When FeRh (Pmma) is calculated with PBEsol (remark: not the ground state), the cell volume V (Z = 2) is 48.83 Å³ and the volume per atom is 12.21 Å³.

When CaCdMn11Al7Si11O44(AsO4) (P1, #1) is calculated with r2SCAN+U, the conventional cell volume is 807.2 Å³ and the number of atoms in the cell is 80.

We ran vdW-DF-cx on PbCdSTe (R3m, #160) and found that its conventional cell volume (hexagonal axes) is 644.9 Å³ and its number of atoms in the cell is 24.

We ran r2SCANh on Sc3AlO6 (R-3, #148) and found that its cell volume V (hexagonal axes) is 655.2 Å³ and its number of atoms in the cell is 60.